DFT results

formula & space group & system & functional & remark & result & measured \\
\hline
MgSc4Zr & P4/mmm, no. 123 & - & PBEsol & - & electron-phonon resistivity at 300 K 65.9 μΩ cm & - \\
Ag5F2S4V & Amm2, no. 38 & - & r2SCAN & - & position of the strongest infrared absorption band 425 cm⁻¹; integrated intensity of the strongest infrared absorption band 2061 km/mol; infrared intensity sum 5289 km/mol; highest polar LO phonon frequency 478 cm⁻¹ & - \\
α-stannous oxide & P4/nmm, no. 129 & N-N pair (N_O–N_O) & HSE06 & - & net spin moment at charge -2 0 Bohr magnetons & - \\
Hf7O16Sr2 & R-3, no. 148 & - & r2SCAN & - & ρ_calc 8.92 g/cc; E_compound − E_competing phases 4 meV/atom; E_coh per atom 7.48 eV per atom & - \\
NiPuF6 & R-3 & - & r2SCAN+U & - & site-resolved magnetic moment (Ni) -1.76 Bohr magnetons; site-resolved magnetic moment (Pu) 3.49 Bohr magnetons & - \\
BaCrLi3N3 & R-3, no. 148 & - & r2SCAN & - & valence-band separation Ev1 − Ev2 within the VBM spin channel 0.02 eV & - \\
B4Fe3Ga & Pmmm, no. 47 & (001) facet & r2SCAN & - & vacuum work function 4.54 eV & - \\
AlInMg & C2/m, no. 12 & - & r2SCAN & - & average Bader charge of Mg 1.46 e; average Bader charge of In -0.63 e; average Bader charge of Al -0.83 e & - \\
lead(IV) oxide & I41/amd, no. 141 & (100)-plane biaxial strain: +1% & optPBE-vdW & - & theoretical E_gap 0.00 eV & unstrained PbO2 (β, P42/mnm): optical gap = 1.7 eV \\
gallium niobate & C2/m, no. 12 & Cl atom occupying an O lattice site (Cl_O), Wyck. 4i, x/a = 0.14, y/b = 0, z/c = 0.02 & r2SCAN with HSE06 band edges & further charges may be stable & donor level (+/0) above Ev 4.01 eV; donor level (+/0) below Ec 1.11 eV & - \\
Ca9H18O17Te & R3m, no. 160 & - & r2SCAN+rVV10 & - & layer exfoliation energy 13.9 meV Å⁻² & - \\
ClNdTe & P4/nmm, no. 129 & - & HSE06 & 4f levels left out & theoretical direct band gap 1.00 eV; theoretical E_gap with SO coupling 0.69 eV; theoretical smallest same-k valence-to-conduction gap with SOC 0.69 eV & - \\